* LiSrP in P63/mmc, No. 194: r2SCAN meta-GGA pressure derivative of the highest mode frequency 11.5 cm-1/GPa, Grüneisen parameter γi of the highest-wavenumber mode 1.33, lowest mode gamma of vibrations at 50 cm-1 or higher -0.08, B 47 GPa
* Mn2Sc2O7 in Fd-3m, No. 227: r2SCAN+U pressure derivative of the highest mode frequency 5.2 cm-1/GPa, Grüneisen parameter γi of the highest-wavenumber mode 1.50, lowest mode gamma of vibrations at 50 cm-1 or higher 0.58, B 226 GPa
* MgTe2O5 in Pbcn, No. 60: r2SCAN meta-GGA pressure derivative of the highest mode frequency 8.2 cm-1/GPa, Grüneisen parameter γi of the highest-wavenumber mode 0.65, lowest mode gamma of vibrations at 50 cm-1 or higher -2.2, B 65 GPa
* ilmenite-type ZnTiO3 in R-3: r2SCAN meta-GGA pressure derivative of the highest mode frequency 3.8 cm-1/GPa, Grüneisen parameter γi of the highest-wavenumber mode 1.02, lowest mode gamma of vibrations at 50 cm-1 or higher 0.77, B 191 GPa
* Y3MnAu5 in R-3, No. 148: r2SCAN meta-GGA pressure derivative of the highest mode frequency 3.8 cm-1/GPa, Grüneisen parameter γi of the highest-wavenumber mode 1.97, lowest mode gamma of vibrations at 50 cm-1 or higher 1.1, B 99 GPa
* Sr3BiN in Pm-3m: r2SCAN+rVV10 pressure derivative of the highest mode frequency 7.6 cm-1/GPa, Grüneisen parameter γi of the highest-wavenumber mode 1.56, lowest mode gamma of vibrations at 50 cm-1 or higher 0.4, B 49 GPa
* HfMoSi in Pnma, No. 62: r2SCAN meta-GGA pressure derivative of the highest mode frequency 3.5 cm-1/GPa, Grüneisen parameter γi of the highest-wavenumber mode 1.64, lowest mode gamma of vibrations at 50 cm-1 or higher 1.3, B 196 GPa
* DyPt3B in P4mm, No. 99: r2SCAN meta-GGA pressure derivative of the highest mode frequency 5.4 cm-1/GPa, Grüneisen parameter γi of the highest-wavenumber mode 1.72, lowest mode gamma of vibrations at 50 cm-1 or higher 1.7, B 198 GPa